Calculated properties

With the study of a defect (r²SCAN, along one configuration coordinate), we obtain for Pd substituting for Ag in tetragonal silver indium disulfide a Huang–Rhys parameter S of the defect center of 6.6 and a RT width of the acceptor PL band of 0.24 eV.